Computed values

Task: estimate the r²SCAN result for CaYCuGa (space group F4̄3m, #216).
Answer: CIELAB lightness 73, a* (CIELAB colour) 1, b* (CIELAB color) -4 and chroma (C*_ab) 4

Task: estimate the r²SCAN result for Zr₁₀RhSnSb₄ (space group I422, #97).
Answer: CIELAB lightness 73, a* (CIELAB colour) 4, b* (CIELAB color) 6 and chroma (C*_ab) 7

Task: estimate the r²SCAN result for Sc3HfRu4 (space group R-3m).
Answer: CIELAB lightness 72, a* (CIELAB colour) -7, b* (CIELAB color) 3 and chroma (C*_ab) 7

Task: estimate the r²SCAN result for Sn₅AsP₄ (space group Immm, #71).
Answer: CIELAB lightness 86, a* (CIELAB colour) -2, b* (CIELAB color) -3 and chroma (C*_ab) 3

Task: estimate the r²SCAN result for TbNiGa₂ (space group Cmcm, #63).
Answer: CIELAB lightness 77, a* (CIELAB colour) 4, b* (CIELAB color) 6 and chroma (C*_ab) 8

Task: estimate the r²SCAN result for Nb₃Rh₂In₃ (space group P6̄2m, #189).
Answer: CIELAB lightness 79, a* (CIELAB colour) 2, b* (CIELAB color) 3 and chroma (C*_ab) 4

Q: What does r²SCAN give for Mg₈Rh₂Cu (space group C2/m, #12)?
A: The CIELAB lightness is 83, the a* (CIELAB colour) is -2, the b* (CIELAB color) is 0.00 and the chroma (C*_ab) is 2.

Q: What does r²SCAN give for Au₄Sn₃Bi (space group Cmmm, #65)?
A: The CIELAB lightness is 92, the a* (CIELAB colour) is -1, the b* (CIELAB color) is -3 and the chroma (C*_ab) is 3.